{"formula": "hexagonal ScAl₃C₃", "sg": "P6₃/mmc, #194", "case": "Mg_Sc, at the chemical potential limit most favorable to the defect", "xc": "r2SCAN with HSE06 band edges", "defect formation energy ΔH_D,q (q = 0, E_F = E_V) [eV]": 0.47, "defect formation energy ΔH_D,q (q = -1, E_F = E_V) [eV]": 0.47}
{"formula": "15R-zinc sulfide", "sg": "R3m, #160", "case": "O_S, Wyckoff position 3a at (0, 0, 0.58), chemical potentials most favourable to the defect", "xc": "r2SCAN with HSE06 band edges", "defect formation energy ΔH_D,q (q = 0, E_F = E_V) [eV]": 0.63, "defect formation energy ΔH_D,q (q = -1, E_F = E_V) [eV]": 4.25, "defect formation energy ΔH_D,q (q = -2, E_F = E_V) [eV]": 7.88}
{"formula": "Sr3W2O9", "sg": "C2/c", "case": "interstitial O, in the growth that favours it most", "xc": "r2SCAN with HSE06 band edges", "defect formation energy ΔH_D,q (q = -2, E_F = E_V) [eV]": 6.76}
{"formula": "Sr2ScGaS5", "sg": "Cmc21", "case": "Mg on Sc's site, in the growth that favours it most", "xc": "r2SCAN with HSE06 band edges", "defect formation energy ΔH_D,q (q = +1, E_F = E_V) [eV]": 0.56, "defect formation energy ΔH_D,q (q = 0, E_F = E_V) [eV]": 1.06, "defect formation energy ΔH_D,q (q = -1, E_F = E_V) [eV]": 1.71}
{"formula": "orthorhombic HgCd₂Te₂Se", "sg": "Cmc2₁, #36", "case": "Hᵢ, at the chemical potential limit most favorable to the defect", "xc": "r2SCAN+rVV10 with HSE06 band edges", "defect formation energy ΔH_D,q (q = +1, E_F = E_V) [eV]": 0.78, "defect formation energy ΔH_D,q (q = 0, E_F = E_V) [eV]": 1.79, "defect formation energy ΔH_D,q (q = -1, E_F = E_V) [eV]": 2.98}
{"formula": "monoclinic Cu₂HfSe₃", "sg": "C2/m, #12", "case": "F_Se, 4i, frac. coords. 0.42 0 0.65, growth conditions minimizing the defect's E_form", "xc": "r2SCAN with HSE06 band edges", "defect formation energy ΔH_D,q (q = +1, E_F = E_V) [eV]": 1.00, "defect formation energy ΔH_D,q (q = 0, E_F = E_V) [eV]": 2.21}
{"formula": "4H-SnS2", "sg": "P63mc", "case": "Al on Sn's site, in the growth that favours it most", "xc": "r2SCAN+rVV10 with HSE06 band edges", "defect formation energy ΔH_D,q (q = +1, E_F = E_V) [eV]": 0.78, "defect formation energy ΔH_D,q (q = 0, E_F = E_V) [eV]": 1.20, "defect formation energy ΔH_D,q (q = -1, E_F = E_V) [eV]": 1.95}
{"formula": "hexagonal Ta₆O₁₃(TeO₃)₂", "sg": "P6₃/m, #176", "case": "Sb_Te, at the chemical potential limit most favorable to the defect", "xc": "r2SCAN+rVV10 with HSE06 band edges", "defect formation energy ΔH_D,q (q = +3, E_F = E_V) [eV]": -4.21, "defect formation energy ΔH_D,q (q = +2, E_F = E_V) [eV]": -1.78, "defect formation energy ΔH_D,q (q = +1, E_F = E_V) [eV]": -1.07, "defect formation energy ΔH_D,q (q = 0, E_F = E_V) [eV]": 1.34, "defect formation energy ΔH_D,q (q = -1, E_F = E_V) [eV]": 3.14}
{"formula": "In2GaF5", "sg": "C2/c", "case": "interstitial Ga, in the growth that favours it most", "xc": "r2SCAN+rVV10 with HSE06 band edges", "defect formation energy ΔH_D,q (q = +1, E_F = E_V) [eV]": -0.28, "defect formation energy ΔH_D,q (q = 0, E_F = E_V) [eV]": 1.69, "defect formation energy ΔH_D,q (q = -1, E_F = E_V) [eV]": 3.70}
{"formula": "Cu6NbVTe8", "sg": "P-42m", "case": "Gd on Cu's site, site 2g at 0 0 0.25, in the growth that favours it most", "xc": "r2SCAN+rVV10 with HSE06 band edges", "remark": "further charges may be stable", "defect formation energy ΔH_D,q (q = +1, E_F = E_V) [eV]": 1.73}
{"formula": "rhombohedral bismuth telluride", "sg": "R3̄m, #166", "case": "V_Bi, at the chemical potential limit most favorable to the defect", "xc": "r2SCAN+rVV10 with HSE06 band edges", "defect formation energy ΔH_D,q (q = +3, E_F = E_V) [eV]": 0.97, "defect formation energy ΔH_D,q (q = +2, E_F = E_V) [eV]": 1.11, "defect formation energy ΔH_D,q (q = +1, E_F = E_V) [eV]": 0.87, "defect formation energy ΔH_D,q (q = -1, E_F = E_V) [eV]": 1.90, "defect formation energy ΔH_D,q (q = -3, E_F = E_V) [eV]": 2.07}
{"formula": "triclinic Y₃BiO₇", "sg": "P1̄, #2", "case": "Yᵢ, chemical potential limit: equilibrium with host decomposition phases", "xc": "r2SCAN with HSE06 band edges", "remark": "further charges may be stable", "defect formation energy ΔH_D,q (q = +3, E_F = E_V) [eV]": -0.05, "defect formation energy ΔH_D,q (q = +2, E_F = E_V) [eV]": 1.77, "defect formation energy ΔH_D,q (q = +1, E_F = E_V) [eV]": 3.05}
{"formula": "α-silicon nitride", "sg": "P31c, #159", "case": "Asᵢ, at the chemical potential limit most favorable to the defect", "xc": "r2SCAN with HSE06 band edges", "remark": "further charges may be stable", "defect formation energy ΔH_D,q (q = -3, E_F = E_V) [eV]": 19.46}
{"formula": "hexagonal CaAgBi", "sg": "P6₃mc, #186", "case": "V_Ca, at the chemical potential limit most favorable to the defect", "xc": "r2SCAN+rVV10 with HSE06 band edges", "defect formation energy ΔH_D,q (q = 0, E_F = E_V) [eV]": 0.06, "defect formation energy ΔH_D,q (q = -1, E_F = E_V) [eV]": 0.07, "defect formation energy ΔH_D,q (q = -2, E_F = E_V) [eV]": 0.09}
{"formula": "CaGe4O9", "sg": "C2", "case": "Cr on Ge's site, site 4c at 0.22 0.29 0.32, in the growth that favours it most", "xc": "r2SCAN with HSE06 band edges", "defect formation energy ΔH_D,q (q = +3, E_F = E_V) [eV]": -3.11, "defect formation energy ΔH_D,q (q = +2, E_F = E_V) [eV]": -3.58, "defect formation energy ΔH_D,q (q = -1, E_F = E_V) [eV]": 5.15}
{"formula": "LiGaSi2O6", "sg": "C2/c", "case": "interstitial H, in the growth that favours it most", "xc": "r2SCAN with HSE06 band edges", "remark": "The perfect crystal gains by a distortion that a defect or a carrier set off in another calculation, so it is probably unstable at 0 K, and these numbers are for the undistorted form", "defect formation energy ΔH_D,q (q = +1, E_F = E_V) [eV]": -2.37, "defect formation energy ΔH_D,q (q = -1, E_F = E_V) [eV]": 7.30}